At the DFT (LDA) level, Hf4CN2 (space group No. 139) shows a unit cell volume (Z = 2) of 181.5 Å³ and a volume per atom of 12.97 Å³.

At the DFT (LDA) level, AlHSe (space group No. 156) shows a unit cell volume (Z = 1) of 59.28 Å³.

At the DFT-r2SCAN level, ScNi3Be2 (space group No. 191) shows a volume of the conventional unit cell (Z = 1) of 68.04 Å³.

At the DFT-PBEsol level, LiCdIn2 (space group No. 216) shows a unit cell volume (16 atoms) of 351.7 Å³.

At the DFT-PBEsol level, cubic CdS (space group No. 216) shows a cell volume V of 197.6 Å³ and a number of formula units Z of 4.

At the DFT-PBE level, KScHf2O6 (space group No. 38) shows a conventional cell volume (20 atoms) of 280.0 Å³.

According to DFT-PBEsol, MgPbSSe (space group No. 160) has a unit cell volume (hexagonal axes, 12 atoms) of 274.8 Å³.

At the SevenNet-l3i5 (machine-learned potential) level, RbKGeF6 (space group No. 156) shows a unit cell volume of 146.0 Å³ and a number of formula units Z of 1.

According to MACE-MPA-0 (machine-learned potential), MnFeS3 (space group No. 11) has a conventional cell volume of 155.6 Å³, a number of formula units Z of 2 and a volume per atom of 15.56 Å³.

According to Stillinger-Weber (force field), Cd2ZnSeTe2 (space group No. 119) has a cell volume V of 359.0 Å³ and a number of formula units Z of 2.

According to r2SCAN+rVV10, Th2AlC2 (space group No. 139) has a unit cell volume (Z = 2) of 185.2 Å³ and a volume per atom of 18.52 Å³.

According to DFT-r2SCAN, Hf2CN (space group R-3m) has a conventional cell volume (hexagonal axes, Z = 6) of 287.8 Å³.

At the SevenNet-0 (machine-learned potential) level, Pd2Ge (space group I4/mmm) (remark: doubtful: it relaxed to a cell whose proportions differ from the given one's by over 8%) shows a cell volume of 101.0 Å³ and a number of atoms in the cell of 6.

At the DFT-r2SCAN level, CaY3Pt4Mg2 (space group No. 5) shows a cell volume V of 432.2 Å³, a number of atoms in the cell of 20 and a volume per atom of 21.61 Å³.

According to DFT-PBEsol, Pt2Bi3Sb (space group No. 4) has a unit cell volume of 295.1 Å³ and a number of atoms in the cell of 12.

According to DFT-PBEsol, Cu2SiS2Se (space group Imm2) has a volume of the unit cell (Z = 2) of 217.6 Å³ and a volume per atom of 18.13 Å³.